r2SCAN+rVV10 with HSE06 band edges gives the W vacancy in ordered W0.5Mo0.5S2 [Cmm2] an unpaired electron count at charge 0 of 0.00 and an unpaired electron count at charge -1 of 1.
r2SCAN+rVV10 with HSE06 band edges predicts that interstitial Se in Sb4Se3S3 [Pmc21] (remark: further charges may be stable) has an unpaired electron count at charge +4 of 0.00, an unpaired electron count at charge +3 of 1, an unpaired electron count at charge 0 of 0.00 and an unpaired electron count at charge -2 of 0.00.
r2SCAN with HSE06 band edges gives the Te vacancy in wurtzite beryllium telluride (remark: further charges may be stable) an unpaired electron count at charge +2 of 0.00, an unpaired electron count at charge +1 of 1, an unpaired electron count at charge 0 of 0.00 and an unpaired electron count at charge -2 of 0.00.
r2SCAN+rVV10 with HSE06 band edges predicts that substitutional Zn on the Cu site in copper(I) dicyanamide [Cmcm] has an unpaired electron count at charge +1 of 0.00, an unpaired electron count at charge 0 of 1 and an unpaired electron count at charge -1 of 0.00.
r2SCAN with HSE06 band edges predicts that F on O's site in thortveitite (Sc2Si2O7) [C2/m] (site 8j at 0.24 0.16 0.21) has an unpaired electron count at charge +1 of 0.00, an unpaired electron count at charge 0 of 1 and an unpaired electron count at charge -1 of 0.00.
r2SCAN with HSE06 band edges gives substitutional N on the Te site in RuAsTe [P21/c] an unpaired electron count at charge +3 of 0.00, an unpaired electron count at charge +2 of 1, an unpaired electron count at charge +1 of 0.00 and an unpaired electron count at charge -1 of 0.00.
r2SCAN+rVV10 with HSE06 band edges predicts that Ba vacancy in Ba2MgAs2 [Cmc21] (site 4a at 0 0.04 0) has an unpaired electron count at charge -1 of 1 and an unpaired electron count at charge -2 of 0.00.
r2SCAN+rVV10 with HSE06 band edges gives substitutional As on the Se site in AlSiSe3 [P-31m] an unpaired electron count at charge +1 of 0.00, an unpaired electron count at charge 0 of 1 and an unpaired electron count at charge -1 of 0.00.
r2SCAN+rVV10 with HSE06 band edges predicts that a native Cd interstitial in ordered Mg0.25Cd0.75Te [Amm2] (remark: further charges may be stable) has an unpaired electron count at charge +2 of 0.00, an unpaired electron count at charge +1 of 1 and an unpaired electron count at charge 0 of 0.00.
r2SCAN with HSE06 band edges gives substitutional vanadium on the Al site in theta-aluminum oxide (Wyck. 4i, x/a = 0.34, y/b = 0, z/c = 0.18) (remark: further charges may be stable) an unpaired electron count at charge +2 of 0.00, an unpaired electron count at charge +1 of 1, an unpaired electron count at charge 0 of 2 and an unpaired electron count at charge -1 of 3.
r2SCAN with HSE06 band edges gives substitutional S on the O site in B-type dysprosia (on the 2a site, fractional coordinates 0, 0, 0) (remark: further charges may be stable) an unpaired electron count at charge +3 of 1, an unpaired electron count at charge +2 of 0.00, an unpaired electron count at charge +1 of 1, an unpaired electron count at charge 0 of 0.00 and an unpaired electron count at charge -2 of 0.00.
r2SCAN+rVV10 with HSE06 band edges gives substitutional S on the O site in palladium iodate [Pbca] (on the 8c site with fractional coordinates (0.12, 0.68, 0.61)) an unpaired electron count at charge +1 of 1 and an unpaired electron count at charge 0 of 0.00.
r2SCAN with HSE06 band edges predicts that a native P interstitial in KSi2P3 [C2/c] has an unpaired electron count at charge +1 of 0.00, an unpaired electron count at charge 0 of 1 and an unpaired electron count at charge -1 of 0.00.
r2SCAN with HSE06 band edges gives a P interstitial defect in diamond (carbon) an unpaired electron count at charge +2 of 1, an unpaired electron count at charge +1 of 0.00, an unpaired electron count at charge 0 of 1, an unpaired electron count at charge -1 of 0.00 and an unpaired electron count at charge -2 of 1.
r2SCAN+rVV10 with HSE06 band edges predicts that the Ga vacancy in epsilon-gallium(II) selenide (2g site at (0, 0, 0.08)) (remark: further charges may be stable) has an unpaired electron count at charge -1 of 0.00, an unpaired electron count at charge -2 of 1 and an unpaired electron count at charge -3 of 0.00.
r2SCAN with HSE06 band edges predicts that the Ca vacancy in LaCOB [Cm] (4b position, fractional coordinates 0.13, 0.32, 0.34) (remark: further charges may be stable) has an unpaired electron count at charge -1 of 1 and an unpaired electron count at charge -2 of 0.00.
r2SCAN with HSE06 band edges gives interstitial P in Sr3Ga2P4 [C2/c] an unpaired electron count at charge +1 of 0.00, an unpaired electron count at charge 0 of 1 and an unpaired electron count at charge -1 of 0.00.
r2SCAN with HSE06 band edges predicts that substitutional N on the Se site in wurtzstannite copper zinc silicon selenide (on the 2a site, fractional coordinates 0, 0.68, 0.35) (remark: further charges may be stable) has an unpaired electron count at charge 0 of 1 and an unpaired electron count at charge -1 of 0.00.
r2SCAN with HSE06 band edges predicts that the Sr vacancy in Sr2CaO3 [P-3m1] has an unpaired electron count at charge -1 of 1 and an unpaired electron count at charge -2 of 0.00.
r2SCAN+rVV10 with HSE06 band edges gives Cr on Ga's site in Ga2SbAs [I-42d] an unpaired electron count at charge 0 of 3 and an unpaired electron count at charge -1 of 4.
r2SCAN with HSE06 band edges predicts that Sc on Mg's site in MgCN2 [R-3m] (remark: further charges may be stable) has an unpaired electron count at charge +1 of 0.00, an unpaired electron count at charge -1 of 0.00 and an unpaired electron count at charge -2 of 1.
r2SCAN with HSE06 band edges predicts that substitutional C on the O site in calcium diselenite [Pbca] (on the 8c site with fractional coordinates (0.21, 0.21, 0.01)) (remark: further charges may be stable) has an unpaired electron count at charge +4 of 0.00, an unpaired electron count at charge +2 of 0.00, an unpaired electron count at charge +1 of 1, an unpaired electron count at charge 0 of 0.00, an unpaired electron count at charge -1 of 1 and an unpaired electron count at charge -2 of 0.00.
r2SCAN with HSE06 band edges predicts that substitutional N on the O site in perovskite bismuth indate [Pna21] (on the 4a site, fractional coordinates 0.05, 0.61, 0.46) has an unpaired electron count at charge +1 of 0.00, an unpaired electron count at charge 0 of 1 and an unpaired electron count at charge -1 of 0.00.
r2SCAN with HSE06 band edges predicts that O vacancy in Ca3SiO [Pnma] (remark: further charges may be stable) has an unpaired electron count at charge +1 of 1 and an unpaired electron count at charge 0 of 0.00.
r2SCAN+rVV10 with HSE06 band edges gives substitutional O on the F site in Ge3F8 [P21/c] (crystallographic site 4e, x/a = 0.02, y/b = 0.56, z/c = 0.36) an unpaired electron count at charge +1 of 0.00, an unpaired electron count at charge 0 of 1 and an unpaired electron count at charge -1 of 0.00.
r2SCAN+rVV10 with HSE06 band edges predicts that substitutional N on the Te site in Al2TeSe2 [I41md] has an unpaired electron count at charge 0 of 1 and an unpaired electron count at charge -1 of 0.00.
r2SCAN with HSE06 band edges gives the O vacancy in titanite-type CaAlTaO5 (8f lattice site located at 0.19, 0.44, 0.91) an unpaired electron count at charge +2 of 0.00, an unpaired electron count at charge 0 of 0.00 and an unpaired electron count at charge -1 of 1.
r2SCAN with HSE06 band edges gives a Sr-on-Sn antisite defect in strontium stannate [Imma] (remark: further charges may be stable; The perfect crystal gains by a distortion that a defect or a carrier set off in another calculation, so it is probably unstable at 0 K, and these numbers are for the undistorted form) an unpaired electron count at charge 0 of 0.00, an unpaired electron count at charge -1 of 1 and an unpaired electron count at charge -2 of 0.00.
r2SCAN with HSE06 band edges gives the Pd vacancy in Na2PdP2O7 [C2/c] (remark: further charges may be stable) an unpaired electron count at charge -1 of 1 and an unpaired electron count at charge -2 of 0.00.
r2SCAN with HSE06 band edges predicts that the O vacancy in double perovskite La2ZnPtO6 (crystallographic site 4e, x/a = 0.35, y/b = 0.21, z/c = 0.05) (remark: further charges may be stable) has an unpaired electron count at charge +2 of 0.00, an unpaired electron count at charge +1 of 1 and an unpaired electron count at charge 0 of 0.00.
r2SCAN with HSE06 band edges gives the Sb vacancy in K2ZnSb(SH)S3 [P-1] (remark: further charges may be stable) an unpaired electron count at charge +2 of 1, an unpaired electron count at charge +1 of 0.00, an unpaired electron count at charge -1 of 0.00 and an unpaired electron count at charge -3 of 0.00.
r2SCAN with HSE06 band edges gives substitutional Li on the Zn site in ordered Cd0.5Zn0.5S [P-4m2] (remark: further charges may be stable) an unpaired electron count at charge 0 of 1 and an unpaired electron count at charge -1 of 0.00.